r2SCAN gives AgCuAl2S2Te2 (space group C2) a unit-cell volume of 385.2 Å³ and a number of formula units Z of 2.

r2SCAN gives TiZnIn (space group P6₃/mmc) a unit-cell volume of 106.0 Å³, a number of atoms in the cell of 6 and a volume per atom of 17.67 Å³.

PBEsol predicts that CsAlS₂ (space group C2/c) has a unit-cell volume (Z = 4) of 480.8 Å³.

PBE gives GaAl₃Sb₄ (space group P3m1) a unit-cell volume of 242.3 Å³, a number of formula units Z of 1 and a volume per atom of 30.29 Å³.

rev-vdW-DF2 gives Sn₄CdHg₃Se₈ (space group R3m) a unit-cell volume (hexagonal axes) of 1470 Å³ and a number of formula units Z of 3.

HSE06 predicts that BaMgSe2 (space group Pmmn) has a unit-cell volume (Z = 2) of 230.5 Å³.

PBEsol predicts that Zn2SeTe (space group P-4m2) has a unit-cell volume (4 atoms) of 100.6 Å³.

r2SCAN predicts that MgMnCo₄ (space group F4̄3m) has a unit-cell volume (24 atoms) of 304.8 Å³.

MACE-MPA-0 (machine-learned potential) predicts that KRbLaYS4 (space group P2/m) has a unit-cell volume of 231.6 Å³, a number of atoms in the cell of 8 and a volume per atom of 28.95 Å³.

HSE06 predicts that Zr4Ta4Rh (space group I4/mmm) has a unit-cell volume (18 atoms) of 346.8 Å³.

PBEsol predicts that MgLa₂GaN (space group P4/mmm) has a unit-cell volume of 110.1 Å³ and a number of atoms in the cell of 5.

PET-OMAD-S (machine-learned potential) predicts that BaNiCl₆ (space group R3̄m) has a unit-cell volume (hexagonal axes) of 558.5 Å³ and a number of formula units Z of 3.

MACE-MPA-0+D3(BJ) (machine-learned potential) gives cubic caesium lead bromide (space group Pm3̄m) a unit-cell volume of 209.7 Å³ and a number of atoms in the cell of 5.

PET-OMat-S (machine-learned potential) predicts that KCoF₃ (potassium trifluorocobaltate(II)) (space group P4/mmm) has a unit-cell volume of 70.02 Å³ and a number of formula units Z of 1.

PET-OMat-S (machine-learned potential) gives SrCAs₂ (space group R3̄m) a unit-cell volume (hexagonal axes, 12 atoms) of 419.9 Å³.

MACE-MPA-0 (machine-learned potential) predicts that SiGe (space group P3m1) has a unit-cell volume of 130.6 Å³, a number of atoms in the cell of 6 and a volume per atom of 21.77 Å³.

r2SCAN predicts that CaAuAgSi2 (space group F222) has a unit-cell volume (20 atoms) of 377.4 Å³ and a volume per atom of 18.87 Å³.

BEEF-vdW predicts that TiMoGe₂ (space group Imm2) has a unit-cell volume of 125.3 Å³, a number of formula units Z of 2 and a volume per atom of 15.67 Å³.

PBE0 predicts that Li(H₂SeO₃)(HSeO₃) (lithium trihydrogen selenite) (space group Pc) has a unit-cell volume of 276.2 Å³, a number of atoms in the cell of 24 and a volume per atom of 11.51 Å³.

r2SCAN predicts that ZnBeWMoN4 (space group P3m1) has a unit-cell volume (8 atoms) of 77.12 Å³.

r2SCAN+rVV10 predicts that YGaO (space group P4/nmm) has a unit-cell volume (Z = 2) of 112.8 Å³.

PBE gives LaPO4 (space group P21/c) a unit-cell volume (24 atoms) of 316.1 Å³.

PBEsol gives LaCdZnAl₂ (space group I4̄m2) a unit-cell volume (10 atoms) of 209.9 Å³ and a volume per atom of 20.99 Å³.

rVV10 gives AsP3Te6 (space group Cm) a unit-cell volume (Z = 2) of 576.7 Å³.

r2SCAN+rVV10 gives SiClF₃ (silicon chloride trifluoride) (space group P2₁/c) a unit-cell volume (20 atoms) of 352.4 Å³.

HSE06 gives YAsO₃ (space group Pnma) a unit-cell volume (20 atoms) of 276.0 Å³.

revPBE predicts that Zr₅Ge₃ (space group P6₃/mcm) has a unit-cell volume of 324.0 Å³ and a number of formula units Z of 2.

LDA predicts that ZnHgTe2 (space group P-4m2) has a unit-cell volume of 120.6 Å³ and a number of formula units Z of 1.

r2SCAN gives V₂W₃Cr₄ (space group P3̄m1) a unit-cell volume of 121.4 Å³, a number of formula units Z of 1 and a volume per atom of 13.49 Å³.

PBE gives TiO2 (space group Pnma) a unit-cell volume of 204.6 Å³ and a number of formula units Z of 4.

r2SCAN predicts that HoScSe (space group P4/nmm) has a unit-cell volume of 146.8 Å³ and a number of atoms in the cell of 6.

PBEsol gives TaTi₄W₅ (space group P4/mmm) a unit-cell volume of 157.2 Å³, a number of atoms in the cell of 10 and a volume per atom of 15.72 Å³.